With HSE06+D3(BJ), we obtain for C13H17F2N5O2Pt (P-1) a unit cell volume of 767.2 Å³, a number of formula units Z of 2 and a volume per atom of 9.590 Å³.